RhPd₂Au [R3̄m] by r²SCAN → resistivity times mean free path along worst axis 11.3 ×10⁻¹⁶ Ω m², spin polarisation of current 6 %